Simulation summary

compound & symmetry & system & theory & result \\
\hline
ordered Ge$_{0.25}$Si$_{0.75}$O$_2$ & C2 & +2% biaxial strain in the (001) plane, other dimensions held & rigid-ion Morse (force field) & strain energy per atom 1.615 meV per atom; average of the two in-plane principal stresses (tension taken as positive) 0.850 GPa \\
Be$_2$NiCo$_2$B & P$\bar{3}$m1 & - & r²SCAN & mass density 7.05 g/cm^3; atomization energy per atom 4.94 eV per atom; density of states at the Fermi energy 0.23 per eV per atom \\